First-principles data

PET-MAD-S 1.6 (machine-learned potential) run on Ta2C (tantalum carbide) (Fd-3m) finished: unit cell volume (48 atoms) = 666.4 Å³